Computed values

According to HSE06, S on O's site next to a vacancy of Si in alpha-quartz SiO2 in P3221 has a metastable charge-state transition level (1-/2-) referenced to the VBM of 5.26 eV, a metastable charge-state transition level (1-/2-) under the CBM of 2.52 eV, a metastable charge-state transition level (2-/3-) referenced to the VBM of 7.33 eV and a metastable charge-state transition level (2-/3-) under the CBM of 0.45 eV.
At the r2SCAN level, vacancy-ordered double perovskite Rb2PtCl6 in Fm-3m (+1% biaxial strain in the (001) plane, other dimensions held) shows a static dielectric constant κ of 6.
According to r2SCAN, AuCuInGaTe4 in I-4 has a softest optical mode frequency at q = 0 (negative if unstable) of 31.57 cm^-1.
According to HSE12s+SOC, strontium gold gallium silicide (Sr4Au6GaSi) in Fmm2 (remark: doubtful: the cell and its end members may not have kept one structure) has a ΔE_mix vs. Pmm2 Sr2Au3Ga and Pmm2 Sr2Au3Si of -5.027 meV/atom.
According to HSE06 + SOC, p-type conduction in sodium platinum oxide (Na2PtO2) in Immm has a S at carrier concentration 1e+18 cm⁻³ and T = 600 K of 844 μV/K, a S at carrier concentration 1e+19 cm⁻³ and T = 600 K of 645 μV/K, a S at carrier concentration 1e+20 cm⁻³ and T = 600 K of 447 μV/K and a S at carrier concentration 1e+21 cm⁻³ and T = 600 K of 249 μV/K.
According to r2SCAN shifted to the HSE06 gap, barium tantalum oxide (Ba7Ta3O15) in P1 has a 589 nm refractive index along an indicatrix axis inclined at 36° to a of 2.09, a real part of the refractive index at 589 nm with the electric field 38° off the b axis of 2.12 and a refractive index n for 589 nm light polarised at 46° to the c axis of 2.27.
At the PET-MAD-S 1.6 (machine-learned potential) level, Mg2GeSe4 in Fd-3m (at 3 gigapascals) shows a softest optical mode frequency at q = 0 (negative if unstable) of 63.17 cm^-1.
According to r2SCAN+U, BaMn(SeO4)2 in R-3 has a mean combined spin moment of each Mn atom and the polarization it induces of 5 Bohr magnetons.